Calculated properties

DFT-r2SCAN gives a neutral vacant P site (Va_P) in zinc-blende AlP (P-rich growth conditions) a formation energy before relaxation of 5.08 eV and a net moment change of 1 Bohr magnetons. DFT-r2SCAN gives a neutral C vacancy in CaC2 (I4/mmm) (C-rich) a formation energy before relaxation of 3.26 eV. DFT-r2SCAN predicts that a neutral vacant Nb site (Va_Nb) in Nb3Au (Pm-3n) (Nb-rich growth conditions) (remark: Another defect let the crystal relax to a form that is 4 meV per atom lower, so the crystal may be unstable, though in a metal so small a gain may come from the sampling of k-points) has a formation energy before relaxation of 2.07 eV.